First-principles data

HSE06 hybrid DFT gives Ni2Fe3CrP6O24 (space group No. 146) a computed least direct gap of 1.01 eV.
r2SCAN meta-GGA predicts that InCa3N3 (space group No. 63) has a bulk over shear modulus of 1.68, a longitudinal sound speed of 6.05 km/s, a transverse sound speed of 3.48 km/s, a mean sound speed of 3.87 km/s, a Debye temperature of 447 K and a minimum lattice thermal conductivity of 1.1 W/(m K).